compound  space group  system  theory  result
Cs2MnO2  #139  transition: Néel  r2SCAN+rVV10 fit to orders  paramagnetic Curie temperature θp by total-energy mapping of magnetic orders -316 K; magnon bandwidth W from a fit to the energies of magnetic configurations 30 meV; magnon velocity from energy mapping 13.2 km s⁻¹
CoMnF4  #65  transition: Curie  r2SCAN+U fit to orders  paramagnetic Curie temperature θp by total-energy mapping of magnetic orders -76 K; magnon bandwidth W from a fit to the energies of magnetic configurations 15 meV; spin-wave stiffness D from energy mapping 103 meV Å²